TaMgLaSrO6 (Pc)
functional: r2SCAN
highest phonon frequency: 784 cm-1
highest longitudinal phonon frequency at gamma: 784 cm-1
mean phonon frequency: 325 cm-1
Debye temperature of the mean phonon frequency: 624 K
widest phonon gap: 71 cm-1
zero point energy: 60.5 meV/atom

Sn5Rb6I6F10 (C2/m)
functional: r2SCAN+rVV10
highest phonon frequency: 466 cm-1
highest longitudinal phonon frequency at gamma: 465 cm-1
mean phonon frequency: 138 cm-1
Debye temperature of the mean phonon frequency: 264 K
widest phonon gap: 67 cm-1
zero point energy: 25.6 meV/atom